Computed values

With HISS, we obtain for Sr4Ag2N (I4/mmm) an average DOS within approximately ±0.2 eV of the Fermi level of 0.393 states/eV per atom.

With DFT-r2SCAN, we obtain for a neutral vacant Zr site (VZr) in ZrTi2N4 (Cmcm) (zirconium-rich environment) a formation energy E_f of 7.1 eV.

With r2SCAN with hybrid band edges, we obtain for a-Al0.9Sr0.1O0.88N0.38 on GaN (remark: a learned potential made the glass) a valence-edge offset (barrier for holes from the semiconductor into the insulator) of -0.023 eV.

With HSE06+D3, we obtain for BaCdZnSb2 (Pnma) a calculated band gap E_g of 0.5 eV.